DFT results

With PBEsol, we obtain for Ba2SnPbO6 in I4/m a unit cell volume of 296.4 Å³, a number of atoms in the cell of 20 and a volume per atom of 14.82 Å³.

Calculations on BaOsAsO6 in P312 with r2SCAN+rVV10 (remark: not the ground state) yield a unit cell volume (9 atoms) of 128.9 Å³.

Calculations on HgZn7S4Se4 in P3m1 with LDA yield a unit cell volume of 334.6 Å³, a number of formula units Z of 1 and a volume per atom of 20.91 Å³.

With r2SCAN, we obtain for Ni3Sn-type Ti3In a unit cell volume of 143.9 Å³, a number of formula units Z of 2 and a volume per atom of 17.99 Å³.

With r2SCAN+U, we obtain for Zn3Mn2Ta6O20 in P1 a unit cell volume of 370.1 Å³ and a number of formula units Z of 1.

Calculations on CuHg2InS4 in I-42m with r2SCAN yield a unit cell volume of 376.2 Å³, a number of formula units Z of 2 and a volume per atom of 23.51 Å³.

With GFN1-xTB (tight binding), we obtain for GeSi3 in P3m1 a unit cell volume (12 atoms) of 270.1 Å³.

With PBEsol, we obtain for ScZn3InO6 in R3m a unit cell volume (hexagonal axes, Z = 3) of 407.2 Å³ and a volume per atom of 12.34 Å³.

Calculations on NH4CrCl3 in Cc with r2SCAN+rVV10 yield a unit cell volume of 507.2 Å³ and a number of atoms in the cell of 36.

With r2SCAN, we obtain for Ti3Nb2MoB4 in Amm2 a unit cell volume (Z = 2) of 237.0 Å³.

Calculations on La2AgSi in Fm-3m with PBEsol yield a unit cell volume of 405.6 Å³, a number of atoms in the cell of 16 and a volume per atom of 25.35 Å³.

With r2SCAN, we obtain for ZnSn2Br6 in Cm a unit cell volume of 650.7 Å³ and a number of formula units Z of 2.